According to DFT-r2SCAN, CsO$_8$ScW$_2$ (P$\bar{3}$m1, trigonal) has a unit cell volume (12 atoms) of 240.4 Å³. At the DFT-PBEsol level, Fe$_2$In$_3$ (P$\bar{3}$m1, trigonal) shows a unit cell volume (5 atoms) of 91.24 Å³. At the PET-OMat-S (machine-learned potential) level, O$_2$Ti(B) (C2/m, monoclinic) shows a unit cell volume of 293.5 Å³, a number of formula units Z of 8 and a volume per atom of 12.23 Å³. According to DFT-r2SCAN, half-Heusler BiNiZr has a unit cell volume (12 atoms) of 243.0 Å³. At the r²SCAN+U, at 300 K with vibrations level, HoMnO3 (P63cm) shows a unit cell volume (Z = 6) of 372.0 Å³. At the DFT-r2SCAN level, Ag$_2$F$_6$GaLi (Fm$\bar{3}$m, cubic) shows a unit cell volume of 462.0 Å³, a number of formula units Z of 4 and a volume per atom of 11.55 Å³. At the SevenNet-0 (machine-learned potential) level, InAlAsSb (Pmm2) shows a unit cell volume of 118.6 Å³ and a number of formula units Z of 1. At the BEEF-vdW level, Ag2ZnIn (Cmmm) shows a unit cell volume (Z = 2) of 156.3 Å³. At the DFT-PBEsol level, HgS$_3$Zn$_2$ (P6$_3$mc, hexagonal) shows a unit cell volume (12 atoms) of 253.2 Å³. According to PBE+D3(BJ), Re$_4$S$_4$SeTe$_3$ (Pm, monoclinic) has a unit cell volume of 240.9 Å³ and a number of atoms in the cell of 12. According to DFT-PBEsol, AsSiW$_6$ (Pm$\bar{3}$, cubic) has a unit cell volume (8 atoms) of 119.6 Å³. At the PET-OMat-S (machine-learned potential) level, In$_2$N$_3$Y (Immm, orthorhombic) shows a unit cell volume of 163.5 Å³, a number of formula units Z of 2 and a volume per atom of 13.62 Å³. At the SevenNet-0 (machine-learned potential) level, Sr2CdBi2 (Cmc21) shows a unit cell volume of 716.0 Å³, a number of formula units Z of 4 and a volume per atom of 35.80 Å³. According to DFT-r2SCAN, Ag$_2$Ca$_2$SrZn (C2/m, monoclinic) has a unit cell volume of 633.7 Å³, a number of atoms in the cell of 24 and a volume per atom of 26.40 Å³. According to DFT-r2SCAN, Ga$_2$MgSSe$_3$ (P1, triclinic) has a unit cell volume of 172.8 Å³ and a number of atoms in the cell of 7. At the DFT-r2SCAN level, C$_4$OZr$_5$ (R$\bar{3}$m, rhombohedral) shows a unit cell volume (hexagonal axes) of 388.5 Å³, a number of atoms in the cell of 30 and a volume per atom of 12.95 Å³. At the revTPSS level, half-Heusler BiLaPd shows a unit cell volume (12 atoms) of 324.0 Å³. At the BEEF-vdW level, ordered Ca$_{0.5}$Sr$_{1.5}$Zn (P4mm, tetragonal) shows a unit cell volume (6 atoms) of 218.7 Å³. At the SevenNet-0 (machine-learned potential) level, α-MnTe (P6$_3$/mmc, hexagonal) (remark: doubtful: it relaxed to a cell whose proportions differ from the given one's by over 8%) shows a unit cell volume of 91.57 Å³ and a number of formula units Z of 2. At the DFT-r2SCAN level, AlCrN$_5$Sc$_3$ (P3m1, trigonal) shows a unit cell volume of 855.2 Å³ and a number of formula units Z of 8. At the DFT (LDA) level, GeMg$_2$O$_4$Pb (Cm, monoclinic) (remark: doubtful: the cell isn't fully relaxed) shows a unit cell volume of 196.5 Å³ and a number of atoms in the cell of 16. According to DFT-r2SCAN, AgCa$_2$Sr$_2$ (I4/mmm, tetragonal) has a unit cell volume (Z = 2) of 401.3 Å³. At the DFT-PBE level, Ge$_2$Si$_4$Ti$_3$ (C222, orthorhombic) shows a unit cell volume of 266.9 Å³ and a number of atoms in the cell of 18. At the DFT-PBEsol level, In4Co (I4/mmm) shows a unit cell volume (Z = 2) of 213.2 Å³. At the r²SCAN+SOC level, Sc$_3$Si$_2$ (P4/mbm, tetragonal) shows a unit cell volume (10 atoms) of 193.9 Å³. At the DFT-r2SCAN level, AsNiSb (Cc, monoclinic) shows a unit cell volume of 245.3 Å³, a number of atoms in the cell of 12 and a volume per atom of 20.44 Å³. According to DFT-PBEsol, CsLi$_2$O$_4$RbZn$_2$ (C222, orthorhombic) has a unit cell volume of 287.2 Å³ and a number of atoms in the cell of 20. According to DFT-r2SCAN, B20 GeMn has a unit cell volume of 114.9 Å³, a number of atoms in the cell of 8 and a volume per atom of 14.36 Å³. According to PBE+D3(BJ), STeTi (P3m1, trigonal) has a unit cell volume of 262.3 Å³ and a number of atoms in the cell of 12. At the DFT-r2SCAN level, CdMg$_4$O$_7$Zn$_2$ (C2/m, monoclinic) shows a unit cell volume of 281.2 Å³, a number of atoms in the cell of 28 and a volume per atom of 10.04 Å³. At the DFT-HSE06 level, Cs2Rb2Na4SeS3 (I4mm) shows a unit cell volume of 723.1 Å³, a number of formula units Z of 2 and a volume per atom of 30.13 Å³. According to DFT-r2SCAN, Mo16Co15Ga16 (I-43m) has a unit cell volume (Z = 2) of 1376 Å³.